Simulation summary

formula; symmetry; functional; permittivity at 633 nm (ε1); permittivity at 633 nm (ε2)
Y4Ru3Cu; P4/mmm; DFT (r2SCAN); -3.7; 16
Sr-Au-Al-Sn compound Sr₂Au₃Al₄Sn; P4̄m2, #115; DFT (r2SCAN); -7.4; 17
calcium yttrium selenide (Ca₅Y₃Se₈); R3̄m, #166; r2SCAN+rVV10; 1.4; 0.98
W-Re-Be compound WRe₃Be₈; P3m1, #156; DFT (r2SCAN); 2.2; 24
La2Pd4GaAs3; P-4m2; DFT (r2SCAN); 0.10; 12
Nb-Pd-Au compound Nb₂Pd₄Au₃; C2/m, #12; DFT (r2SCAN); 8.9; 25
LaYBiTe; R3m; r2SCAN+rVV10; 8.2; 5.5
Pd-Cu-Zn compound Pd₅CuZn₄; P4/mmm, #123; DFT (r2SCAN); -8.5; 13